cubic UN (space group Fm-3m, no. 225)
functional: SCAN
magnetic moment: 1.33 μB per formula unit

hexagonal Rb2Te2 (space group P-62m, no. 189)
functional: r2SCAN meta-GGA
net magnetic moment: 0.00 μB per formula unit

cubic NiPS (space group P2_13, no. 198)
functional: r2SCAN meta-GGA
total magnetic moment: 0.53 μB/formula unit

orthorhombic Tm3S4 (space group Cmmm, no. 65)
functional: r2SCAN+rVV10
remark: 4f moments left out
net moment per formula unit: 0.00 μB

monoclinic Li4VO4F (space group Cc, no. 9)
functional: DFT (PBE)
total spin moment: 0.00 μB per formula unit

Ca9In2O12 (space group Cmcm)
functional: r2SCAN meta-GGA
net magnetic moment: 0.00 μB per formula unit

pseudobrookite-type Sc2TiO5
functional: r2SCAN meta-GGA
magnetic moment: 0.00 μB per formula unit

tetragonal MgIn2Cl4 (space group I-42d, no. 122)
functional: DFT (PBE)
magnetic moment: 0.00 μB per formula unit

A15 V3Ga (space group Pm-3n, no. 223)
functional: DFT (PBE)
magnetic moment per formula unit: 0.73 μB

cubic K6NiCl8 (space group Fm-3m, no. 225)
functional: r2SCAN+U+rVV10
magnetic moment per formula unit: 2.00 μB

tetragonal CsPb2Nb3O10 (space group P4/mmm, no. 123)
functional: r2SCAN meta-GGA
net moment: 0.00 μB per formula unit

monoclinic LiTi2S4 (space group C2/m, no. 12)
functional: r2SCAN meta-GGA
magnetic moment: 0.00 μB/formula unit

orthorhombic ZnSiAs2 (space group I2_12_12_1, no. 24)
functional: r2SCAN+rVV10
net magnetic moment: 0.00 μB/formula unit

RbMo2O6 (space group Cmmm)
functional: r2SCAN meta-GGA
net moment: 0.00 μB per formula unit

glaserite-type NaBaPO4
functional: HSE06 hybrid DFT
total magnetic moment per formula unit: 0.00 μB

trigonal Cs2ZrF6 (space group P-3m1, no. 164)
functional: DFT (PBE)
net moment: 0.00 μB per formula unit

rhombohedral Na2MnSnI6 (space group R3, no. 146)
functional: vdW-DF-C09
remark: other calculations of this phase find no net moment
net magnetic moment: 5.0 μB/formula unit

rhombohedral Hf3VS8 (space group R-3m, no. 166)
functional: rev-vdW-DF2+SOC
remark: doubtful; another spin order may be lower
net magnetic moment per formula unit: 1.00 μB

monoclinic Mn2Fe2Pt5Ni7 (space group P2, no. 3)
functional: r2SCAN meta-GGA
remark: another spin order may be lower
total spin moment: 21.65 μB per formula unit

L21 TaCo2Al
functional: DFT-LDA
total magnetic moment per formula unit: 1.34 μB

Ba2AgBiTi4O12 (space group Amm2)
functional: r2SCANh
magnetic moment per formula unit: 0.00 μB

triclinic C32H22CuN8O4S4 (space group P1, no. 1)
functional: r2SCAN+D3(BJ)
net magnetic moment per formula unit: 1.00 μB

rock-salt MnO (space group Fm-3m, no. 225)
functional: r2SCAN meta-GGA
remark: not the ground state
net magnetic moment per formula unit: 5.00 μB

rhombohedral MnFe2Al4 (space group R-3m, no. 166)
functional: HISS
remark: another spin order may be lower
total spin moment: 6.81 μB per formula unit